Mg3CaSr2 (P4/mmm) was studied in DFT (r2SCAN), where its ⟨q_Bader⟩(Sr) equals 1.14 e, its ⟨q_Bader⟩(Ca) equals 1.20 e and its ⟨q_Bader⟩(Mg) equals -1.16 e.
GaBa2SbO (P2_1/m) was studied in r²SCAN+rVV10, where its ⟨q_Bader⟩(Ba) equals 1.35 e, its ⟨q_Bader⟩(Ga) equals 0.11 e, its ⟨q_Bader⟩(Sb) equals -1.42 e and its ⟨q_Bader⟩(O) equals -1.39 e.
Within DFT (r2SCAN), Au6RhMg5 (Immm) is found to have a ⟨q_Bader⟩(Mg) of 1.63 e, a ⟨q_Bader⟩(Rh) of -0.32 e and a ⟨q_Bader⟩(Au) of -1.30 e.
Within DFT (r2SCAN), GaMoTiC (P6_3mc) is found to have a ⟨q_Bader⟩(Ti) of 1.49 e, a ⟨q_Bader⟩(Mo) of 0.85 e, a ⟨q_Bader⟩(Ga) of -0.61 e and a ⟨q_Bader⟩(C) of -1.74 e.
Within DFT (r2SCAN), Ag14ZnGe (Amm2) is found to have a ⟨q_Bader⟩(Ag) of -0.02 e, a ⟨q_Bader⟩(Zn) of 0.32 e and a ⟨q_Bader⟩(Ge) of -0.05 e.
Within r²SCAN+U, InCoF5 (C2/c) is found to have a ⟨q_Bader⟩(Co) of 1.58 e, a ⟨q_Bader⟩(In) of 2.23 e and a ⟨q_Bader⟩(F) of -0.76 e.
Within r²SCAN+rVV10, C4H12CuN8 (P-1) is found to have a ⟨q_Bader⟩(Cu) of 1.09 e, a ⟨q_Bader⟩(C) of 0.25 e, a ⟨q_Bader⟩(N) of -0.46 e and a ⟨q_Bader⟩(H) of 0.13 e.
BOS (P1) was studied in r²SCAN+rVV10, where its ⟨q_Bader⟩(B) equals 2.23 e, its ⟨q_Bader⟩(O) equals -1.63 e and its ⟨q_Bader⟩(S) equals -0.60 e.
Nb2Te3 (C2/m) was studied in r²SCAN+rVV10, where its ⟨q_Bader⟩(Nb) equals 1.04 e and its ⟨q_Bader⟩(Te) equals -0.69 e.
Ag2TiTe3 (P21/m) was studied in r²SCAN+rVV10, where its ⟨q_Bader⟩(Ag) equals 0.04 e, its ⟨q_Bader⟩(Ti) equals 1.48 e and its ⟨q_Bader⟩(Te) equals -0.52 e.
C3H7Br2NO2Pb (P2_1/c) was studied in r²SCAN+rVV10, where its ⟨q_Bader⟩(N) equals -1.14 e, its ⟨q_Bader⟩(H) equals 0.25 e, its ⟨q_Bader⟩(Pb) equals 1.33 e, its ⟨q_Bader⟩(C) equals 0.65 e, its ⟨q_Bader⟩(O) equals -1.28 e and its ⟨q_Bader⟩(Br) equals -0.67 e.
Pd8Ga2Bi (C2/m) was studied in DFT (r2SCAN), where its ⟨q_Bader⟩(Pd) equals -0.25 e, its ⟨q_Bader⟩(Ga) equals 0.69 e and its ⟨q_Bader⟩(Bi) equals 0.58 e.
ScInO (R-3m) was studied in DFT (r2SCAN), where its ⟨q_Bader⟩(Sc) equals 1.87 e, its ⟨q_Bader⟩(In) equals -0.46 e and its ⟨q_Bader⟩(O) equals -1.41 e.
Within DFT (r2SCAN), BiLiSe2 (R-3m) is found to have a ⟨q_Bader⟩(Li) of 0.91 e, a ⟨q_Bader⟩(Bi) of 1.18 e and a ⟨q_Bader⟩(Se) of -1.04 e.
InAgBaF6 (P312) was studied in DFT (r2SCAN), where its ⟨q_Bader⟩(Ag) equals 0.78 e, its ⟨q_Bader⟩(Ba) equals 1.77 e, its ⟨q_Bader⟩(In) equals 2.19 e and its ⟨q_Bader⟩(F) equals -0.79 e.
Within r²SCAN+rVV10, Sc6CuBr10 (P-1) is found to have a ⟨q_Bader⟩(Cu) of -2.45 e, a ⟨q_Bader⟩(Sc) of 1.64 e and a ⟨q_Bader⟩(Br) of -0.74 e.